We ran r²SCAN on cubic MgRhCuAu (F-43m) and found that its interband ε2 (3 eV) is 11 and its interband ε2 (5 eV) is 5.2.

We ran r²SCAN+U on a randomly substituted solid solution of (MnxCa1−x)2SiO4 (x = 0.25) (Pnma) and found that its volume is 13 Å³/atom.